DFT results

* bixbyite diindium trioxide, Mo atom occupying an In lattice site, site 24d at 0.28 0 0.25: r2SCAN with HSE06 band edges (remark: further charges may be stable) unpaired electrons (charge +3) 0.00, unpaired electrons (charge +2) 1
* orthorhombic In₃AlP₂Sb₂ (Pmm2): r²SCAN lowest optical phonon at the zone centre (negative if imaginary) 37.12 cm⁻¹, mean lattice thermal conductivity at 300 K 11.59 W/(m K), mean lattice thermal conductivity at 300 K with a single isotope of each element 11.65 W/(m K)
* tetragonal Ti₅Si₃ (pentatitanium trisilicide) (I4/mcm): r²SCAN magnetic moment 0.00 μB per atom
* tetragonal Ru₂TaIn (P4/mmm): r²SCAN states at the Fermi level 0.090 per eV per atom
* monoclinic K₃ErTm₂Se₆ (C2/m): r2SCAN+rVV10 formation energy -2.05 eV per atom
* hexagonal La₃NiInS₇ (P6₃), Sb atom occupying a S lattice site (site 1 of 3), 1 in 14: DFT-LDA (remark: not the ground state) computed gap between filled and empty levels 0.000 eV
* wurtzite GaN (P63mc), Si on Ga's site next to Si on Ga's site: r²SCAN binding energy (positive if they attract) (Si_Ga(+1) + Si_Ga(+1) → Si_Ga–Si_Ga(+2)) -0.58 eV
* YbAgSi (P-62m), (10-10) surface, ending in half a plane of Ag over Si and, on the other side, ending in half a plane of Ag over YbAgSi: r²SCAN mean surface energy 1.30 J/m², mean tensile surface stress averaged over directions 0.4 N/m
* trigonal KPbBiBr₆ (P3̄1c): r2SCAN+rVV10 field gradient Vzz (Bi) 0.78 ×10²¹ V/m², field gradient's asymmetry (Bi) 0.00, quadrupole coupling size (Bi) 8.01 MHz, highest NQR line (Bi) 1.33 MHz, field gradient Vzz (Br) -17.7 ×10²¹ V/m², field gradient's asymmetry (Br) 0.93
* rhombohedral Sc₂O₃ (scandium sesquioxide) (R3̄c), electrons in the conduction band: r2SCAN + spin-orbit coupling Seebeck coefficient at 600 K (doping 1e+18 per cm³) -837 μV/K, Seebeck coefficient at 600 K (doping 1e+19 per cm³) -639 μV/K, Seebeck coefficient at 600 K (doping 1e+20 per cm³) -441 μV/K, Seebeck coefficient at 600 K (doping 1e+21 per cm³) -246 μV/K
* tetragonal Zr₃Mn₂Pt (P4/mmm): r²SCAN electrons per atom (filled shells, Zr 4d) 3.2, band centre from the Fermi level (filled shells, Zr 4d) -2.17 eV, electrons per atom (filled shells, Mn 3d) 5.6, band centre from the Fermi level (filled shells, Mn 3d) -2.61 eV, electrons per atom (filled shells, Pt 5d) 8.9, band centre from the Fermi level (filled shells, Pt 5d) -4.11 eV
* orthorhombic Cd₂ZnS₃ (Imm2), N atom occupying a S lattice site, site 2b at 0 0.5 0.72: r2SCAN with HSE06 band edges unpaired electrons (charge +2) 1, unpaired electrons (charge +1) 0.00, unpaired electrons (charge 0) 1, unpaired electrons (charge -1) 0.00